1. Mg1 Na1 O7 P2 Rb1 (Cmc2_1), conduction electrons: r2SCAN + SOC maximum S²σ/τ at 300 K 3.1 ×10¹⁰ W/(m K² s), maximum S²σ/τ at 600 K 8.6 ×10¹⁰ W/(m K² s), maximum S²σ/τ at 900 K 16 ×10¹⁰ W/(m K² s)
2. Ca2(CN2)F2 (P-3m1), holes: HSE06 + SOC (remark: The holes are so heavy that they may hop rather than move in bands, which the calculation assumes) maximum S²σ/τ at 300 K 14 ×10¹⁰ W/(m K² s), maximum S²σ/τ at 600 K 23 ×10¹⁰ W/(m K² s), maximum S²σ/τ at 900 K 26 ×10¹⁰ W/(m K² s)
3. Ce1 Cs1 Cu1 S3 (Cmcm), hole-type charge carriers: HSE06 + SOC maximum S²σ/τ at 300 K 6.1 ×10¹⁰ W/(m K² s), maximum S²σ/τ at 600 K 16 ×10¹⁰ W/(m K² s), maximum S²σ/τ at 900 K 23 ×10¹⁰ W/(m K² s)
4. Si1 Te1 (Cmc2_1), conduction electrons: r2SCAN + SOC (remark: The undoped crystal's own electrons and holes change the coefficient by 10 μV/K or more up to 10¹⁸ per cm³ at 600 K and up to 10¹⁹ at 900 K, and the second set's often at heavier doping and lower temperature too. Those values hang on the gap, and on giving electrons and holes the same relaxation time. r2SCAN usually makes a gap too narrow. HSE06 gives these bands a gap of 0.91 eV) maximum S²σ/τ at 300 K 6.7 ×10¹⁰ W/(m K² s), maximum S²σ/τ at 600 K 20 ×10¹⁰ W/(m K² s), maximum S²σ/τ at 900 K 43 ×10¹⁰ W/(m K² s)
5. CdZn4O5 (I-4m2), electrons: HSE06 + SOC maximum S²σ/τ at 300 K 2.0 ×10¹⁰ W/(m K² s), maximum S²σ/τ at 600 K 5.3 ×10¹⁰ W/(m K² s), maximum S²σ/τ at 900 K 9.4 ×10¹⁰ W/(m K² s)
6. BaZnCr2O8 (R-3), holes: r2SCAN + SOC maximum S²σ/τ at 300 K 21 ×10¹⁰ W/(m K² s), maximum S²σ/τ at 600 K 24 ×10¹⁰ W/(m K² s), maximum S²σ/τ at 900 K 23 ×10¹⁰ W/(m K² s)
7. Ca1 F6 Mg1 Sr1 (P-31c), conduction electrons: HSE06 + SOC maximum S²σ/τ at 300 K 3.0 ×10¹⁰ W/(m K² s), maximum S²σ/τ at 900 K 17 ×10¹⁰ W/(m K² s)
8. F2 I1 Na1 O2 (Cmcm), hole-type charge carriers: r2SCAN + SOC maximum S²σ/τ at 300 K 43 ×10¹⁰ W/(m K² s), maximum S²σ/τ at 600 K 50 ×10¹⁰ W/(m K² s), maximum S²σ/τ at 900 K 51 ×10¹⁰ W/(m K² s)
9. LaOSe (Cmce), holes: HSE06 + SOC maximum S²σ/τ at 300 K 8.4 ×10¹⁰ W/(m K² s), maximum S²σ/τ at 600 K 17 ×10¹⁰ W/(m K² s), maximum S²σ/τ at 900 K 25 ×10¹⁰ W/(m K² s)
10. N3 Sc1 W1 (R3c), conduction electrons: r2SCAN + SOC maximum S²σ/τ at 300 K 12 ×10¹⁰ W/(m K² s), maximum S²σ/τ at 600 K 36 ×10¹⁰ W/(m K² s), maximum S²σ/τ at 900 K 66 ×10¹⁰ W/(m K² s)
11. Al1 Ca2 In1 S5 (Cmc2_1), conduction electrons: r2SCAN + SOC maximum S²σ/τ at 300 K 11 ×10¹⁰ W/(m K² s), maximum S²σ/τ at 600 K 24 ×10¹⁰ W/(m K² s), maximum S²σ/τ at 900 K 37 ×10¹⁰ W/(m K² s)
12. Ag2 Cd1 Se2 Si1 Te2 (C2), conduction electrons: r2SCAN + SOC (remark: The undoped crystal's own electrons and holes change the coefficient by 10 μV/K or more up to 10¹⁸ per cm³ at 900 K, and the second set's often at heavier doping and lower temperature too. Those values hang on the gap, and on giving electrons and holes the same relaxation time. r2SCAN usually makes a gap too narrow. HSE06 gives these bands a gap of 1.18 eV) largest ratio of power factor to scattering time at 300 K with a thermopower of at least 100 μV/K in magnitude 1.3 ×10¹⁰ W/(m K² s), largest ratio of power factor to scattering time at 600 K with a thermopower of at least 100 μV/K in magnitude 3.6 ×10¹⁰ W/(m K² s)
13. C2 Mg1 Na2 O6 (R-3), conduction electrons: r2SCAN + SOC maximum S²σ/τ at 300 K 4.7 ×10¹⁰ W/(m K² s), maximum S²σ/τ at 600 K 13 ×10¹⁰ W/(m K² s), maximum S²σ/τ at 900 K 22 ×10¹⁰ W/(m K² s)
14. Se1 Si1 Zr1 (P4/nmm), conduction electrons: HSE06 + SOC maximum S²σ/τ at 600 K 68 ×10¹⁰ W/(m K² s), maximum S²σ/τ at 900 K 62 ×10¹⁰ W/(m K² s)
15. CuGaGeS4 (I-4), electrons: r2SCAN + SOC maximum S²σ/τ at 300 K 7.7 ×10¹⁰ W/(m K² s), maximum S²σ/τ at 600 K 22 ×10¹⁰ W/(m K² s), maximum S²σ/τ at 900 K 38 ×10¹⁰ W/(m K² s)
16. Ga1 O4 V1 (C2/m), hole-type charge carriers: r2SCAN + SOC maximum S²σ/τ at 300 K 18 ×10¹⁰ W/(m K² s), maximum S²σ/τ at 600 K 33 ×10¹⁰ W/(m K² s), maximum S²σ/τ at 900 K 43 ×10¹⁰ W/(m K² s)